First-principles data

- chalcopyrite silver indium selenide: rev-vdW-DF2 unit cell volume 452.1 Å³, number of formula units Z 4, volume per atom 28.25 Å³
- Ag₇Zn₂Ga₂ (No. 44): r²SCAN unit cell volume (22 atoms) 367.1 Å³, volume per atom 16.69 Å³
- Sc₃NiIn₂ (No. 123): MACE-MPA-0 (machine-learned potential) unit cell volume 122.0 Å³, number of formula units Z 1
- C₃₈H₂₂ (No. 14): PET-OMAD-S+D3(BJ) (machine-learned potential) unit cell volume (Z = 2) 1189 Å³